Ba2GaSbO6 (#225), at T = 600 K by DFT-r2SCAN -> frequency below which heat is carried (50%) 83 cm-1, frequency below which heat is carried (90%) 325 cm-1
PmPo (#225) by r²SCAN+rVV10 -> absorption of a small sphere in water (400 to 700 nm) 18 μm²/μm³, absorption of a small sphere in water (700 to 1350 nm) 21 μm²/μm³
Ni2RhS4 (#74) by DFT-r2SCAN -> elastic constant (C44) 44.8 GPa, elastic constant (C55) 44.1 GPa, elastic constant (C66) 50.8 GPa
ZnGaAl4 (#63) by DFT-r2SCAN -> formation energy 0.09 eV per atom